Computed values

r2SCAN meta-GGA predicts that ordered Sc3As0.5P1.5 [P2_1/m, No. 11] has a Sc 3d orbital occupancy per atom of 1.9, a scandium 3d band centre (filled states only, Fermi level at zero) of -2.11 eV, an As 4s orbital occupancy per atom of 1.6, an arsenic 4s band centre (filled states only, Fermi level at zero) of -11.27 eV, an As 4p orbital occupancy per atom of 4.1 and an arsenic 4p band centre (filled states only, Fermi level at zero) of -3.22 eV.
r2SCAN+rVV10 predicts that KBiCdCl6 [P-31c] has an average electron effective mass of 1.40 m₀.
r2SCAN meta-GGA predicts that SnGeSi4 [P2/m, No. 10] has a shear modulus μ of 51 GPa and a Young's modulus of elasticity of 125 GPa.
DFT (PBEsol) gives ordered In0.5Al0.5Se [P-1, No. 2] (cell parameters taken from InAlS2) an average nearest-neighbor distance ⟨dNN⟩ of 2.538 Å and a mean distance between the selenium site and the 2 closest atoms of 2.390 Å.